Computed values

formula  symmetry  method  remark  result
monoclinic AuLiTe₄  P2/c, #13  DFT (PBE)  -  cell volume V (Z = 2) 358.5 Å³
cubic Zr₄BN₃  Pm-3m, #221  TM  -  unit cell volume (Z = 1) 100.3 Å³
tetragonal Cr₅B₃  I4/mcm, #140  revTPSS  -  unit cell volume (Z = 4) 287.0 Å³
CdSnHg4Zn2Te8  Cm  DFT (PBEsol)  -  volume of the unit cell (32 atoms) 1032 Å³
hexagonal ScPtAl  P-62m, #189  BEEF-vdW  -  cell volume 160.2 Å³; number of atoms in the cell 9
monoclinic Ta₂O₅ (tantala)  C2/m, #12  DFT (PBEsol)  doubtful  cell volume (Z = 2) 250.9 Å³
rhombohedral Au₅Ge  R32, #155  hybrid DFT (HSE06)  -  cell volume V (hexagonal axes) 317.0 Å³; number of atoms in the cell 18
monoclinic Na₃RbAg₂Bi₂  Pm, #6  LC-ωPBE  -  unit-cell volume 242.4 Å³; number of atoms in the cell 8; volume per atom 30.30 Å³
Pd5Zn  C2/m  r2SCAN+D3(BJ)-ATM+SOC  -  cell volume (12 atoms) 174.3 Å³
orthorhombic B₄PAs₂Sb  Pmm2, #25  DFT (LDA)  -  unit cell volume 110.1 Å³; number of atoms in the cell 8
monoclinic LiScZrCoCu₂Al₃  Pm, #6  SG4  -  unit cell volume (Z = 1) 139.6 Å³
rhombohedral Co₃Al₄  R-3m, #166  DFT (r2SCAN)  -  unit cell volume (hexagonal axes, Z = 3) 266.7 Å³
orthorhombic Mg₃Ni₂Hg₂  Cmmm, #65  r2SCAN+rVV10  -  cell volume (Z = 2) 240.7 Å³; volume per atom 17.19 Å³
BaZnO2  R-3m  DFT (LDA)  -  volume of the unit cell (hexagonal axes, 12 atoms) 252.2 Å³
thortveitite-type copper(II) pyroarsenate  -  MACE-MPA-0 (machine-learned potential)  not the ground state  unit cell volume 296.4 Å³; number of formula units Z 2
hexagonal Co₂AgAu  P-6m2, #187  MACE-MPA-0 (machine-learned potential)  -  cell volume V 118.7 Å³; number of atoms in the cell 8
orthorhombic LaPd₆Si₃  Pnma, #62  DFT (r2SCAN)  -  volume of the unit cell 656.4 Å³; number of formula units Z 4
tetragonal RhPt₂Sn  P4/mmm, #123  DFT (PBEsol)  -  unit cell volume (Z = 1) 62.46 Å³; volume per atom 15.61 Å³
orthorhombic Sc₆PdTe₂  Pnma, #62  DFT (r2SCAN)  -  unit-cell volume 831.2 Å³; number of formula units Z 4
orthorhombic RbAg₃F₆  Cmmm, #65  SevenNet-l3i5 (machine-learned potential)  -  unit cell volume (Z = 2) 361.3 Å³
MgHfN2  R-3m  DFT (PBE)  -  conventional cell volume (hexagonal axes, 12 atoms) 137.0 Å³
spinel LiTi₂O₄  Fd-3m, #227  DFT (r2SCAN)  -  unit cell volume (56 atoms) 590.2 Å³
monoclinic In₂Ga₂P₂SbAs  Pm, #6  PET-MAD-S 1.6+D3(BJ) (machine-learned potential)  -  cell volume (8 atoms) 201.6 Å³; volume per atom 25.20 Å³
tetragonal Ti₂Mn₂Co₂AlGe  P-4m2, #115  PET-OMat-S (machine-learned potential)  -  cell volume V 98.96 Å³; number of atoms in the cell 8
cubic Mg₂RhPt  Fm-3m, #225  DFT (r2SCAN)  -  unit-cell volume 239.5 Å³; number of formula units Z 4
Ba3GeS5  Pnma  hybrid DFT (HSE06)  -  cell volume (Z = 4) 1007 Å³
SbCl5  P63/mmc  r2SCAN+D4  -  unit cell volume (12 atoms) 376.8 Å³
SrPbTe2  R-3m  DFT (r2SCAN)  -  unit cell volume (hexagonal axes, 12 atoms) 438.4 Å³
NbSn2  I4/mmm  PET-OMat-S (machine-learned potential)  -  cell volume V (Z = 2) 126.9 Å³; volume per atom 21.15 Å³
monoclinic LaMn₂Ir₂As₁₂  C2/m, #12  DFT (PBE)  -  unit cell volume (Z = 2) 621.6 Å³
monoclinic W₄TeS₇  Pm, #6  HSE06+D3(BJ)  -  unit-cell volume (12 atoms) 217.4 Å³
FeRuGa  Amm2  MACE-MPA-0 (machine-learned potential)  -  unit-cell volume (12 atoms) 163.1 Å³